Calculated properties

Q: What does Boltzmann equation in PET-OMat, on a structure that the potential relaxed and DFT didn't give for Ba2MgCoV2F14 (C2/c) (temperature: 300)?
A: The average phonon linewidth-to-frequency ratio at 300 K from the Boltzmann transport equation with a machine-learned interatomic potential is 7.34 %, the relative coherence contribution to the lattice thermal conductivity at 300 K (BTE, machine-learned potential) is 58.85 %, the relative weight of the four-phonon channel in the scattering of phonons that carry heat, from MLIP-based Boltzmann transport at 300 K is 11.2 % and the phonon mean-free-path at a normalised accumulated thermal conductivity of 0.5 at 300 K (Peierls–Boltzmann equation, ML interatomic potential) is 3.0 nm.